Simulation summary

Ca2RuPdSn4 intermetallic in Amm2 by r2SCAN -> Drude plasma energy ħΩ_p 3.73 eV, RMS Fermi velocity 5.57 ×10⁵ m/s, ρλ 21.4 ×10⁻¹⁶ Ω m², minimum plasma frequency 3.26 eV, plasma frequency along the direction where it is highest 4.51 eV, product of bulk resistivity and mean free path (ρ0λ) along the optimal axis 14.5 ×10⁻¹⁶ Ω m²
Sr2MgSb2 (strontium magnesium antimonide) in Cmc2_1 by r2SCAN+rVV10 -> vibrational contribution to the free energy at 50 K 22 meV atom⁻¹, vibrational contribution to the free energy at 100 K 16 meV atom⁻¹, vibrational contribution to the free energy at 200 K -10 meV atom⁻¹, vibrational contribution to the free energy at 298 K -48 meV atom⁻¹, vibrational contribution to the free energy at 600 K -207 meV atom⁻¹, vibrational contribution to the free energy at 1000 K -477 meV atom⁻¹